DFT results

1. AgCoS$_2$ [P6$_3$/mmc]: r²SCAN C11 164 GPa, C12 50.1 GPa, C13 54.7 GPa, C33 284 GPa, C44 10.5 GPa
2. Co$_2$Si$_2$V [I4/mmm]: HSE06 (remark: doubtful: a missing or small moment may come from starting with too little spin, or none) electronic density of states near the Fermi level (within about 0.2 eV) 0.351 states/eV per atom, isotropic shear modulus μ (Hill approximation) 91.17 GPa, isotropic Young's modulus in the Voigt–Reuss–Hill (VRH) scheme 239.4 GPa, elastic modulus C$_{11}$ 315.7 GPa, elastic modulus C$_{12}$ 155.7 GPa, elastic modulus C$_{13}$ 144.5 GPa
3. Mg2CdTe3 [Cc], V on Mg's site, site 4a at 0 0.08 0: r2SCAN+rVV10 with HSE06 band edges number of singly occupied orbitals in the +1 charge state 2, number of singly occupied orbitals in the 0 charge state 3
4. BaGe2P2 [P42mc]: r²SCAN (remark: signs depend on the cell's orientation) linear electrooptic coefficient r33 (ionic term) -0.44 pm/V, linear electrooptic coefficient r51 (ionic term) -0.19 pm/V, linear electrooptic coefficient r13 (ionic term) 0.19 pm/V
5. O$_6$RhSr$_4$ [R$\bar{3}$c]: r²SCAN ΔE$_{hull}$ 0.0 meV per atom, E$_{coh}$ 5.21 eV/atom, density 5.64 g/cm³
6. PbAc3Ga5O14 [P321]: r2SCAN + SOC r2SCAN+SOC band gap 3.02 eV
7. ordered Cs$_{0.25}$Na$_{0.75}$PaO$_3$ [Im$\bar{3}$]: r²SCAN energy offset between the first and second valence bands 0.00 eV
8. lanthanum polyphosphate(110) surface [C222$_1$], outermost layer LaO, subsurface 2 O, from the bulk band edges: HSE06 conduction band minimum below the vacuum level 0.2 eV
9. BeCd$_4$S$_5$ [I$\bar{4}$]: r²SCAN C16 9.1 GPa
10. K-phase NO$_2$SiY [C2/c], $\mathrm{Al_{Si}}$ center, at (0.2, 0.21, 0.12), Wyckoff 8f: HSE06 (remark: By its imaginary polar vibration the perfect crystal would distort at 0 K, and these numbers are for the undistorted form) acceptor level (0/1-) above E$_v$ 0.91 eV, acceptor level (0/1-) below E$_c$ 4.85 eV
11. CO2-III [Cmce], at 2 GPa: rev-vdW-DF2 lowest q = 0 optical phonon frequency ν$_{opt}$ (minus sign if imaginary) 82.43 cm^-1
12. CuP2O6 [C2/c]: r2SCAN+U ΔE$_{hull}$ 10 meV per atom, density 3.61 g/cm³
13. HfTaSi2 [P4/mmm]: HSE06 calculated electronic band gap 0.0 eV
14. AlN$_2$RuTi$_4$ [P$\bar{6}$m2]: PBEsol mean atomic volume 12 Å³/atom
15. C$_9$H$_{10}$O$_3$ [P2$_1$]: r2SCAN + SOC r2SCAN+SOC band gap 3.69 eV
16. AsAu$_2$Ba$_2$Bi [P$\bar{6}$m2]: r2SCAN+rVV10 magnitude of C$_Q$(Bi) 487 MHz, highest-frequency Bi NQR line 81.1 MHz, arsenic electric field gradient (V$_{zz}$) -23.4 ×10²¹ V/m², EFG asymmetry (As) 0.00, magnitude of C$_Q$(As) 176 MHz, highest-frequency As NQR line 88.1 MHz